Simulation summary

SbNH3Cl5 (P1) by HSE → calculated least direct gap 4.56 eV
Rb₃AuSn₂O₃ (#164) by HSE → calculated least direct gap 1.87 eV
AgAl₃Te₅ (#1) by HSE → calculated least direct gap 2.45 eV
MgWP2 (R-3m) by HSE → calculated least direct gap 1.40 eV